| Formula | Symmetry | Functional | Distance to the convex hull [meV per atom] | Cohesive energy [eV per atom] | N(EF) [per eV per atom] | Bare electronic specific heat coefficient γ [mJ/(mol K²)] | Density ρ [g/cc] |
|---|---|---|---|---|---|---|---|
| Zn4Ag2Sc3 | C2/m | r2SCAN | 47 | 2.96 | 0.54 | 11.52 | 6.35 |